[r2SCAN meta-GGA] Co4SnSe8 (F-43m): position of the strongest infrared absorption band = 273 cm⁻¹, maximum IR mode intensity = 277 km/mol, total intensity of the IR-active modes = 517 km/mol, frequency of the highest polar LO mode = 281 cm⁻¹
[r²SCAN+rVV10] BaSr4S5 (Immm), at 300 K: cutoff frequency for 50% of the phonon heat transport in 100 nm grains = 78 cm⁻¹, cutoff frequency for 90% of the phonon heat transport in 100 nm grains = 142 cm⁻¹
[r²SCAN+U] CaAl1.5Cr0.5O4 (Pnma), chemically disordered alloy: formation energy from the elements = -3.21 eV/atom
[HSE06 hybrid DFT] non-crystalline Hf18.18Si18.18N18.18O45.45 (at.%), N_i (remark: this method failed its lab check in oxides; a learned potential made the glass): standard deviation of the (0/-3) charge transition level above the VBM across sites = 0.28 eV, standard deviation of the (+1/-3) charge transition level above the VBM across sites = 0.24 eV